AgSnVO5 (space group C2/c), holes
functional: HSE06 + SOC
remark: The holes are so heavy that they may hop rather than move in bands, which the calculation assumes
maximum power factor divided by relaxation time at room temperature: 13 ×10¹⁰ W/(m K² s)
maximum power factor divided by relaxation time at 600 K: 13 ×10¹⁰ W/(m K² s)
maximum power factor divided by relaxation time at 900 K: 11 ×10¹⁰ W/(m K² s)

Li2Tl3Br5 (space group Immm)
functional: r2SCAN+rVV10
V/N: 28 A^3/atom

Ba2Zn2As2O (space group P63/mmc)
functional: DFT-r2SCAN
Bader partial charge averaged over Ba sites: 1.39 e
Bader partial charge averaged over Zn sites: 0.59 e
Bader partial charge averaged over As sites: -1.29 e
Bader partial charge averaged over O sites: -1.36 e

AgCuIn2Te2Se2 (space group C2), holes
functional: HSE06 + SOC
maximum power factor divided by relaxation time at room temperature: 5.2 ×10¹⁰ W/(m K² s)
maximum power factor divided by relaxation time at 600 K: 20 ×10¹⁰ W/(m K² s)
maximum power factor divided by relaxation time at 900 K: 38 ×10¹⁰ W/(m K² s)

MnInSn2S5 (space group P21)
functional: DFT-r2SCAN
Curie–Weiss θ: -294 K

Zr2CoNi (space group P-1)
functional: DFT-r2SCAN
cobalt electric field gradient (V_zz): 4.14 ×10²¹ V/m²
EFG asymmetry parameter η at the Co site: 0.32
modulus of the cobalt nuclear quadrupole coupling e²Qq/h: 42.0 MHz
highest Co NQR frequency: 8.91 MHz
nickel electric field gradient (V_zz): 3.47 ×10²¹ V/m²
EFG asymmetry parameter η at the Ni site: 0.37

Pd2CuAuZn (space group Cmcm)
functional: DFT-PBEsol
lowest q = 0 optical phonon frequency ν_opt (minus sign if imaginary): 68.54 cm⁻¹

V7SiO20 (space group P-1)
functional: r2SCAN+U
enthalpy of formation: -2.3 eV atom⁻¹

PrZnSn (space group P63/mmc)
functional: DFT-r2SCAN
incompressibility: 66 GPa

BPSe4 (space group I-4), holes
functional: r2SCAN + SOC
absolute Seebeck coefficient S(T = 300 K) at doping level N = 1e+18 cm⁻³: 409 μV/K
absolute Seebeck coefficient S(T = 300 K) at doping level N = 1e+19 cm⁻³: 218 μV/K
absolute Seebeck coefficient S(T = 300 K) at doping level N = 1e+20 cm⁻³: 80 μV/K
absolute Seebeck coefficient S(T = 300 K) at doping level N = 1e+21 cm⁻³: 66 μV/K

RePtBe4 (space group F-43m)
functional: DFT-r2SCAN
V/N: 10 A^3/atom

YNiSi2 (space group Cmcm), (100) surface plane, treated as non-magnetic
functional: DFT-r2SCAN
vacuum work function: 4.2 eV

ZrNi2Si2 (space group P4/nmm), (100) surface plane, thickness t = 7.6 Å
functional: r2SCAN+rVV10
remark: doubtful: it includes the strain energy of another functional's geometry
γ_surf: 2.3 J m-2

Zr4C3As (space group P63/mmc)
functional: DFT-r2SCAN
remark: metallic, and in good metals electrons carry most of the heat
bulk modulus divided by modulus of rigidity: 1.45
speed of longitudinal sound waves: 7.49 km s⁻¹
sound velocity v_T (shear mode): 4.49 km s⁻¹
mean acoustic wave velocity: 4.96 km s⁻¹
Debye temperature T_D: 603 K
minimum lattice thermal conductivity: 1.5 W/m-K

C2H5N4O3PZn (space group C2/c)
functional: r2SCAN+rVV10
hole effective mass at 17 degrees from the direction perpendicular to the bc plane: 3.1 m₀
hole mass along the b-axis: 3.6 m₀

diamond-cubic Ge (space group Fd-3m), S on Ge's site next to interstitial O
functional: DFT-r2SCAN
complex binding energy (S_Ge (q = +2) + O_i (q = 0) → (S_Ge–O_i) (q = +2), positive = bound): 0.41 eV
complex binding energy (S_Ge (q = +1) + O_i (q = 0) → (S_Ge–O_i) (q = +1), positive = bound): 0.40 eV
complex binding energy (S_Ge (q = 0) + O_i (q = 0) → (S_Ge–O_i) (q = 0), positive = bound): 0.39 eV